Calculations on Na3Cl2Br in C2/m, monoclinic with DFT-LDA yield a unit cell volume (12 atoms) of 262.9 Å³. Calculations on intermetallic Rh2FeGa in P2_1, monoclinic with r²SCAN yield a unit cell volume (Z = 2) of 110.6 Å³. Calculations on RuPdNi2Si4 (ruthenium palladium nickel silicide) in Pm, monoclinic with GGA-PBEsol yield a unit cell volume (Z = 1) of 103.3 Å³. With MACE-MPA-0 (machine-learned potential), we obtain for intermetallic Sc4IrCoAu2 in R-3m, rhombohedral a unit cell volume (hexagonal axes) of 426.4 Å³ and a number of formula units Z of 3. With r²SCAN, we obtain for intermetallic Zr3NiIr2Bi3 in Imm2, orthorhombic a unit cell volume of 392.0 Å³ and a number of formula units Z of 2. Calculations on In4NP2Bi in P3m1, trigonal with PET-MAD-S 1.6 (machine-learned potential) yield a unit cell volume of 203.6 Å³ and a number of atoms in the cell of 8. With r²SCAN, we obtain for AgCuAl2S4 in I-42m a unit cell volume of 315.2 Å³ and a number of formula units Z of 2. Calculations on LaAuGe in P-6m2 with HSE yield a unit cell volume (Z = 1) of 72.41 Å³. Calculations on Cu2AlGeS4 in I-42m, tetragonal with r²SCAN yield a unit cell volume of 308.8 Å³, a number of formula units Z of 2 and a volume per atom of 19.30 Å³. With BEEF-vdW, we obtain for Rb2GeF2Cl4 in C2/m, monoclinic a unit cell volume (18 atoms) of 490.0 Å³. Calculations on hcp Rh in P63/mmc with GGA-PBEsol yield a unit cell volume (2 atoms) of 27.17 Å³. With r2SCAN+rVV10, we obtain for SnGeSeTe in Pm, monoclinic a unit cell volume of 222.9 Å³ and a number of formula units Z of 2. With DFT-LDA, we obtain for K2AgCl in Cmcm a unit cell volume (Z = 4) of 487.1 Å³. Calculations on K3F2Cl in Immm, orthorhombic with DFT-LDA yield a unit cell volume (12 atoms) of 260.9 Å³ and a volume per atom of 21.74 Å³. Calculations on WTc4Si3 (tungsten technetium silicide) in I4/mcm, tetragonal with r²SCAN yield a unit cell volume of 432.3 Å³ and a number of atoms in the cell of 32. Calculations on Hf4Ta2AlC5 (hafnium tantalum aluminum carbide) in P-62m, hexagonal with r²SCAN yield a unit cell volume (Z = 6) of 947.5 Å³. Calculations on MnSnO4 (manganese tin oxide) in Cmmm, orthorhombic with HSE yield a unit cell volume of 126.8 Å³ and a number of atoms in the cell of 12. With GGA-PBEsol, we obtain for FeSiAl in I4mm a unit cell volume of 72.00 Å³ and a number of formula units Z of 2. With r2SCAN+rVV10, we obtain for SrRhBi in Pnma a unit cell volume of 299.4 Å³ and a number of formula units Z of 4. With r2SCAN+rVV10, we obtain for intermetallic YTi2Co3 in P4/mmm, tetragonal a unit cell volume (Z = 1) of 86.35 Å³. Calculations on Sc2In2GaN5 in R3m with PET-OMat-S (machine-learned potential) yield a unit cell volume (hexagonal axes) of 353.4 Å³, a number of atoms in the cell of 30 and a volume per atom of 11.78 Å³. Calculations on CaAg2SiSe4 in I222, orthorhombic with r²SCAN yield a unit cell volume (16 atoms) of 391.7 Å³ and a volume per atom of 24.48 Å³. With r²SCAN, we obtain for double perovskite Sr2CaIrO6 a unit cell volume of 275.4 Å³ and a number of atoms in the cell of 20. With r²SCAN, we obtain for lutetium monotelluride in P6_3/mmc, hexagonal a unit cell volume (8 atoms) of 219.1 Å³ and a volume per atom of 27.38 Å³.